Computed values

When tetragonal As2CoLaNi (I-4m2) is calculated with PBEsol+DMFT, the electronic heat capacity coefficient γ is 17.420 mJ/(mol K²). We ran PBEsol+DMFT on orthorhombic AlTiW (Cmcm) and found that its electronic heat capacity coefficient γ is 4.869 mJ/(mol K²). We ran PBEsol+DMFT on tetragonal Cd4Co (I4/m) ((001)-plane biaxial strain: +0.75%) and found that its electronic heat capacity coefficient γ is 6.985 mJ/(mol K²). When zinc-blende FeN (F-43m) is calculated with PBEsol+DMFT, the electronic heat capacity coefficient γ is 4.748 mJ/(mol K²). When hexagonal C2GeMo4Zn (P-6m2) is calculated with PBEsol+DMFT, the electronic heat capacity coefficient γ is 10.280 mJ/(mol K²). When tetragonal CoFeGaV (P4/nmm) is calculated with PBEsol+DMFT, the electronic heat capacity coefficient γ is 19.464 mJ/(mol K²). When tetragonal Ga2LaNiZn (I-4m2) is calculated with PBEsol+DMFT, the electronic heat capacity coefficient γ is 9.610 mJ/(mol K²). When NbSe (P-6m2) is calculated with PBEsol+DMFT, the electronic heat capacity coefficient γ is 4.268 mJ/(mol K²). We ran PBEsol+DMFT on Cr2ZnC (R-3m) and found that its electronic heat capacity coefficient γ is 12.064 mJ/(mol K²). When Hf2MoN3 (Immm) is calculated with PBEsol+DMFT, the electronic heat capacity coefficient γ is 5.568 mJ/(mol K²). We ran PBEsol+DMFT on trigonal AlNi4ZnZr2 (P-3m1) and found that its electronic heat capacity coefficient γ is 14.248 mJ/(mol K²). When monoclinic PdS2Se4V2 (C2/m) is calculated with PBEsol+DMFT, the electronic heat capacity coefficient γ is 7.110 mJ/(mol K²). We ran PBEsol+DMFT on CoSn8 (P-62m) and found that its electronic heat capacity coefficient γ is 13.545 mJ/(mol K²). We ran PBEsol+DMFT on cubic AuRu4Ta (F-43m) (in the unit cell of TaFe4Au) and found that its electronic heat capacity coefficient γ is 16.584 mJ/(mol K²). We ran PBEsol+DMFT on tetragonal CCo2MgRu (P4/mmm) ((001)-plane biaxial strain: +3%) and found that its electronic heat capacity coefficient γ is 39.920 mJ/(mol K²). When the (100) surface of CoGe (Pnma) (8.0 Å film) is calculated with PBEsol+DMFT, the electronic heat capacity coefficient γ is 17.540 mJ/(mol K²).